r²SCAN with HSE06 band edges run on monoclinic BiBa2SbO6, V_O defect, 4i site at (0.27, 0, 0.21) finished: zero-phonon line for electron capture in charge state +1 = 1.49 eV, reorganization energy for electron capture by the q = +1 defect = 0.84 eV, average vibrational quantum for electron capture by a centre of charge +1 = 50 meV, Huang–Rhys factor (lower bound) for electron capture in the +1 charge state = 16.8, classical NMP barrier (e⁻ capture, initial charge state +1) = 0.13 eV, free-to-bound emission peak (radiative electron capture, initial q = +1) = 0.65 eV
r²SCAN with HSE06 band edges run on GaVO4 (Cmcm), F on O's site, site 8f at 0 0.24 0.03 (remark: further charges may be stable) finished: 0–0 transition energy for hole capture starting from charge state 0 = 3.01 eV, relaxation energy E_rel (hole capture, initial charge 0) = 1.04 eV, avg. phonon energy (h⁺ capture at q = 0) = 79 meV, Huang–Rhys factor S (lower bound, hole capture, q = 0) = 13.1, classical nonradiative hole-trapping barrier (defect charge 0 before capture) = 0.94 eV, peak photon energy emitted if hole capture by the 0 charge state is radiative = 1.98 eV
r²SCAN with HSE06 band edges run on brannerite-type V2ZnO6, H_i defect finished: 0–0 transition energy for hole capture starting from charge state 0 = 2.44 eV, relaxation energy E_rel (hole capture, initial charge 0) = 0.66 eV, peak photon energy emitted if hole capture by the 0 charge state is radiative = 1.78 eV, PL band width W(300 K) for hole capture by the 0 state = 0.58 eV
r²SCAN with HSE06 band edges run on ZnYPO (R-3m), V_O defect (remark: further charges may be stable) finished: zero-phonon line for electron capture in charge state +1 = 1.09 eV, reorganization energy for electron capture by the q = +1 defect = 0.35 eV, average vibrational quantum for electron capture by a centre of charge +1 = 35 meV, Huang–Rhys factor (lower bound) for electron capture in the +1 charge state = 9.8, classical NMP barrier (e⁻ capture, initial charge state +1) = 0.40 eV, free-to-bound emission peak (radiative electron capture, initial q = +1) = 0.74 eV
r²SCAN+rVV10 with HSE06 band edges run on MoO3-II (P2_1/m), Cu_i defect (remark: further charges may be stable) finished: 0–0 transition energy for hole capture starting from charge state +1 = 1.77 eV, relaxation energy E_rel (hole capture, initial charge +1) = 0.81 eV, peak photon energy emitted if hole capture by the +1 charge state is radiative = 0.95 eV, PL band width W(300 K) for hole capture by the +1 state = 0.57 eV
r²SCAN with HSE06 band edges run on ferroelectric orthorhombic HfO2, As_Hf defect finished: zero-phonon line for electron capture in charge state +1 = 3.35 eV, reorganization energy for electron capture by the q = +1 defect = 2.09 eV, average vibrational quantum for electron capture by a centre of charge +1 = 55 meV, Huang–Rhys factor (lower bound) for electron capture in the +1 charge state = 38.2, classical NMP barrier (e⁻ capture, initial charge state +1) = 0.19 eV, free-to-bound emission peak (radiative electron capture, initial q = +1) = 1.26 eV
r²SCAN with HSE06 band edges run on AgZn3GaS5 (P1), Ga vacancy, site 1a at 0.01 0.19 0.6 (remark: further charges may be stable) finished: zero-phonon line for electron capture in charge state -2 = 1.03 eV, reorganization energy for electron capture by the q = -2 defect = 0.32 eV, average vibrational quantum for electron capture by a centre of charge -2 = 26 meV, Huang–Rhys factor (lower bound) for electron capture in the -2 charge state = 12.3, classical NMP barrier (e⁻ capture, initial charge state -2) = 0.39 eV, free-to-bound emission peak (radiative electron capture, initial q = -2) = 0.71 eV
r²SCAN with HSE06 band edges run on clinoenstatite (MgSiO3) (P21/c), Li on Mg's site, site 4e at 0.24 0.01 0.46 (remark: further charges may be stable) finished: zero-phonon line for electron capture in charge state 0 = 4.66 eV, reorganization energy for electron capture by the q = 0 defect = 1.41 eV, average vibrational quantum for electron capture by a centre of charge 0 = 85 meV, Huang–Rhys factor (lower bound) for electron capture in the 0 charge state = 16.7, classical NMP barrier (e⁻ capture, initial charge state 0) = 1.86 eV, free-to-bound emission peak (radiative electron capture, initial q = 0) = 3.25 eV
r²SCAN+rVV10 with HSE06 band edges run on WOBr4 (I4), O_Br defect finished: 0–0 transition energy for hole capture starting from charge state -1 = 0.99 eV, relaxation energy E_rel (hole capture, initial charge -1) = 0.33 eV, avg. phonon energy (h⁺ capture at q = -1) = 23 meV, Huang–Rhys factor S (lower bound, hole capture, q = -1) = 14.5, classical nonradiative hole-trapping barrier (defect charge -1 before capture) = 0.33 eV, peak photon energy emitted if hole capture by the -1 charge state is radiative = 0.66 eV
r²SCAN with HSE06 band edges run on monoclinic Al2SrO4, V_O defect, Wyckoff position 2a (0.34, 0.5, 0.33) (remark: further charges may be stable) finished: zero-phonon line for electron capture in charge state +1 = 3.01 eV, reorganization energy for electron capture by the q = +1 defect = 1.41 eV, average vibrational quantum for electron capture by a centre of charge +1 = 57 meV, Huang–Rhys factor (lower bound) for electron capture in the +1 charge state = 24.6, classical NMP barrier (e⁻ capture, initial charge state +1) = 0.45 eV, free-to-bound emission peak (radiative electron capture, initial q = +1) = 1.60 eV
r²SCAN with HSE06 band edges run on TiScSbO6 (P-31c), V_O defect (remark: further charges may be stable) finished: 0–0 transition energy for hole capture starting from charge state 0 = 2.22 eV, relaxation energy E_rel (hole capture, initial charge 0) = 1.16 eV, avg. phonon energy (h⁺ capture at q = 0) = 52 meV, Huang–Rhys factor S (lower bound, hole capture, q = 0) = 22.4, classical nonradiative hole-trapping barrier (defect charge 0 before capture) = 0.24 eV, peak photon energy emitted if hole capture by the 0 charge state is radiative = 1.06 eV
r²SCAN with HSE06 band edges run on Bi2NdO4Br (P4/mmm), N_O defect finished: 0–0 transition energy for hole capture starting from charge state -1 = 1.41 eV, relaxation energy E_rel (hole capture, initial charge -1) = 0.92 eV, avg. phonon energy (h⁺ capture at q = -1) = 36 meV, Huang–Rhys factor S (lower bound, hole capture, q = -1) = 25.6, classical nonradiative hole-trapping barrier (defect charge -1 before capture) = 0.07 eV
r²SCAN with HSE06 band edges run on NbMg2N3 (C2/c), V_N defect, on the 8f position with (x, y, z) = (0.16, 0.43, 0.07) (remark: further charges may be stable) finished: zero-phonon line for electron capture in charge state +2 = 1.38 eV, reorganization energy for electron capture by the q = +2 defect = 0.56 eV, average vibrational quantum for electron capture by a centre of charge +2 = 59 meV, Huang–Rhys factor (lower bound) for electron capture in the +2 charge state = 9.5, classical NMP barrier (e⁻ capture, initial charge state +2) = 0.30 eV, free-to-bound emission peak (radiative electron capture, initial q = +2) = 0.82 eV
r²SCAN+rVV10 with HSE06 band edges run on K2GeAs2 (Ibam), V_Ge defect finished: zero-phonon line for electron capture in charge state +1 = 1.23 eV, reorganization energy for electron capture by the q = +1 defect = 0.43 eV, average vibrational quantum for electron capture by a centre of charge +1 = 18 meV, Huang–Rhys factor (lower bound) for electron capture in the +1 charge state = 23.6, classical NMP barrier (e⁻ capture, initial charge state +1) = 0.37 eV, free-to-bound emission peak (radiative electron capture, initial q = +1) = 0.80 eV
r²SCAN with HSE06 band edges run on MgF2 (Pbcn), V_F defect finished: 0–0 transition energy for hole capture starting from charge state 0 = 7.17 eV, relaxation energy E_rel (hole capture, initial charge 0) = 2.09 eV, avg. phonon energy (h⁺ capture at q = 0) = 52 meV, Huang–Rhys factor S (lower bound, hole capture, q = 0) = 40.3, classical nonradiative hole-trapping barrier (defect charge 0 before capture) = 3.08 eV, peak photon energy emitted if hole capture by the 0 charge state is radiative = 5.08 eV
HSE run on ZrSrO3 (Pnma), Cr_Zr defect finished: zero-phonon line for electron capture in charge state 0 = 3.56 eV, reorganization energy for electron capture by the q = 0 defect = 1.13 eV, average vibrational quantum for electron capture by a centre of charge 0 = 80 meV, Huang–Rhys factor (lower bound) for electron capture in the 0 charge state = 14.2, classical NMP barrier (e⁻ capture, initial charge state 0) = 1.29 eV, free-to-bound emission peak (radiative electron capture, initial q = 0) = 2.42 eV
r²SCAN with HSE06 band edges run on BaSi6ON8 (Imm2), N_O defect finished: zero-phonon line for electron capture in charge state 0 = 4.02 eV, reorganization energy for electron capture by the q = 0 defect = 0.93 eV, average vibrational quantum for electron capture by a centre of charge 0 = 99 meV, Huang–Rhys factor (lower bound) for electron capture in the 0 charge state = 9.3, free-to-bound emission peak (radiative electron capture, initial q = 0) = 3.09 eV
r²SCAN+rVV10 with HSE06 band edges run on Cs2Te3 (Cmc2_1), H_i defect finished: 0–0 transition energy for hole capture starting from charge state 0 = 0.74 eV, relaxation energy E_rel (hole capture, initial charge 0) = 0.24 eV, avg. phonon energy (h⁺ capture at q = 0) = 17 meV, classical nonradiative hole-trapping barrier (defect charge 0 before capture) = 0.26 eV, peak photon energy emitted if hole capture by the 0 charge state is radiative = 0.50 eV, PL band width W(300 K) for hole capture by the 0 state = 0.27 eV
r²SCAN with HSE06 band edges run on reidite (ZrSiO4), P_Si defect (remark: further charges may be stable) finished: 0–0 transition energy for hole capture starting from charge state 0 = 4.89 eV, relaxation energy E_rel (hole capture, initial charge 0) = 0.84 eV, avg. phonon energy (h⁺ capture at q = 0) = 83 meV, Huang–Rhys factor S (lower bound, hole capture, q = 0) = 10.1, classical nonradiative hole-trapping barrier (defect charge 0 before capture) = 4.92 eV, peak photon energy emitted if hole capture by the 0 charge state is radiative = 4.06 eV
r²SCAN+rVV10 with HSE06 band edges run on Sb4P6Se18 (P2_1/c), V_Se defect, Wyckoff position 4e at (0.13, 0.15, 0.06) finished: zero-phonon line for electron capture in charge state +2 = 1.57 eV, reorganization energy for electron capture by the q = +2 defect = 0.99 eV, average vibrational quantum for electron capture by a centre of charge +2 = 19 meV, Huang–Rhys factor (lower bound) for electron capture in the +2 charge state = 51.4, classical NMP barrier (e⁻ capture, initial charge state +2) = 0.09 eV, free-to-bound emission peak (radiative electron capture, initial q = +2) = 0.58 eV
r²SCAN+rVV10 with HSE06 band edges run on InAsSe3 (Cmc2_1), Fe_As defect finished: zero-phonon line for electron capture in charge state 0 = 0.72 eV, reorganization energy for electron capture by the q = 0 defect = 0.20 eV, average vibrational quantum for electron capture by a centre of charge 0 = 21 meV, Huang–Rhys factor (lower bound) for electron capture in the 0 charge state = 9.7, classical NMP barrier (e⁻ capture, initial charge state 0) = 0.33 eV, free-to-bound emission peak (radiative electron capture, initial q = 0) = 0.52 eV
r²SCAN+rVV10 with HSE06 band edges run on Sr3TeS2 (Immm), N_S defect finished: zero-phonon line for electron capture in charge state 0 = 1.62 eV, reorganization energy for electron capture by the q = 0 defect = 0.77 eV, average vibrational quantum for electron capture by a centre of charge 0 = 16 meV, Huang–Rhys factor (lower bound) for electron capture in the 0 charge state = 47.4, classical NMP barrier (e⁻ capture, initial charge state 0) = 0.24 eV, free-to-bound emission peak (radiative electron capture, initial q = 0) = 0.86 eV
r²SCAN with HSE06 band edges run on CsBiF6 (R-3), Zr on Bi's site finished: 0–0 transition energy for hole capture starting from charge state -1 = 2.78 eV
r²SCAN with HSE06 band edges run on beta-Ga2O3 (C2/m), Fe_i defect (remark: further charges may be stable) finished: zero-phonon line for electron capture in charge state +3 = 2.14 eV, reorganization energy for electron capture by the q = +3 defect = 1.06 eV, average vibrational quantum for electron capture by a centre of charge +3 = 63 meV, Huang–Rhys factor (lower bound) for electron capture in the +3 charge state = 16.8, classical NMP barrier (e⁻ capture, initial charge state +3) = 0.28 eV